At the DFT-r2SCAN level, WTeO₆ (R3̄, rhombohedral) (at T = 300 K) shows a 50% thermal conductivity accumulation frequency of 94 cm⁻¹ and a 90% thermal conductivity accumulation frequency of 156 cm⁻¹.

According to DFT-r2SCAN, Hf₃TiRh₄ (P4/mmm, tetragonal) has a bare intraband plasma frequency ħω_p of 5.13 eV, a lowest of the three principal unscreened plasma energies of 3.70 eV, an energy of the lowest-lying plasmon of 12.16 eV, a negative of the ratio of the real to the imaginary part of the permittivity at 633 nm of 0.14, a solar absorptance at zero transmittance of 41 % and a daylight transmission at 10 nm thickness of 42 %.

According to WC, Ag₃BiSe₄ (Pc, monoclinic) has a density of states N(E) averaged over approximately E_F ± 0.4 eV of 0.606 states/eV per atom.

At the DFT-HSE06 level, K₆O₂BrCl (Cmmm, orthorhombic) shows a theoretical smallest direct band-gap energy E_g,dir of 2.32 eV and a theoretical energy gap including spin-orbit interaction of 2.32 eV.

At the r2SCAN + SOC level, AgXeF₉ (I4/m, tetragonal) shows a hole-band spin splitting of 0.00 meV, a coefficient α of the SOC-induced valence-band spin splitting of 0.00 eV Å, a spin splitting of the conduction band of 0.00 meV and a SOC-induced spin-splitting parameter α (conduction band) of 0.00 eV Å.

At the r2SCAN+rVV10 shifted to the HSE06 gap level, Tl2HgSnBr4 (C2/m) shows a 589 nm refractive index along an indicatrix axis inclined at 29° to a of 2.63, a refractive index at 589 nm at 50° to the c axis of 2.76 and a n_b(589 nm) of 2.86.

According to PET-OMat-S (machine-learned potential), Cu₂Ga₂SeTe₃ (C2, monoclinic) (under biaxial strain of -3.6% in the (001) plane) has a frequency of the lowest Γ-point optical mode (negative values denote imaginary frequencies) of 49.15 cm⁻¹.

At the DFT-r2SCAN level, Ba2Mg16Al (R3m) shows an unscreened plasma frequency of 2.9 eV, an RMS Fermi speed of 0.44 ×10⁶ m/s, a N(E_F) for both spins of 0.43 per eV per atom, a λ of 0.29, an electron–phonon transport coupling constant λ_tr of 0.29 and a phonon energy at which the cumulative transport electron-phonon coupling reaches half its total of 17 meV.

According to DFT-r2SCAN, SrScIrO₆ (P312, trigonal) has a mean Bader atomic volume of strontium of 17.6 Å3, a mean Bader atomic volume of scandium of 8.4 Å3, a mean Bader atomic volume of iridium of 10.1 Å3 and a mean Bader atomic volume of oxygen of 15.4 Å3.

According to r2SCAN+rVV10 with HSE06 band edges, rhombohedral LaCuO₂ (112̄0) deposited on rhombohedral GaF₃ (112̄0) has a valence band lineup (LaCuO₂ measured from GaF₃) of 5.59 eV and a conduction band lineup (LaCuO₂ measured from GaF₃) of 1.65 eV.

At the HSE06 + SOC level, conduction-band electrons in Hg₃TeSe₂ (Cc, monoclinic) shows an absolute Seebeck coefficient S(T = 300 K) at doping level N = 1e+18 cm⁻³ of -85 μV K⁻¹ and an absolute Seebeck coefficient S(T = 300 K) at doping level N = 1e+19 cm⁻³ of -47 μV K⁻¹.

According to PET-OMat-S (machine-learned potential), Co₂Ir₂Rh (P4/n, tetragonal) (superlattice period 2 + 2) has an arithmetic mean of the Voigt and Reuss shear moduli of 142.1 GPa, a polycrystalline Young's modulus (Hill) of 346.8 GPa, a Poisson's ratio (Voigt–Reuss–Hill average) of 0.220, a polycrystalline longitudinal elastic wave velocity v_l of 5.079 km/s, a S-wave velocity of the polycrystalline material of 3.042 km/s and an elastic-constant Debye temperature T_D of 425.2 K.

At the DFT-HSE06 level, Gd2W2O7 (I41/a) shows a theoretical band gap E_g of 0.68 eV.

At the r2SCAN+rVV10 level, AuVTe₄ (P2₁/c, monoclinic) shows a V/N of 26.0 Å³ per atom.

According to SevenNet-l3i5 (machine-learned potential), Rb₂ZnSnTe₄ (I4̄2m, tetragonal) (uniaxially strained by -1% along [001]) has an E_strain of 0.420 meV/atom and a uniaxial stress (tension positive) of -0.361 GPa.

At the DFT-r2SCAN level, CoFeIn₂Th₄As₂O₁₀ (P4̄m2, tetragonal) shows a V/N of 16.4 Å³ per atom.